Computed values

1. monoclinic MnSiO$_{3}$ (P2$_{1}$/c), Mn(2p) photoemission peak, reference: ferromagnetic MnP, in space group 62: r²SCAN initial state part of the shift -2.00 eV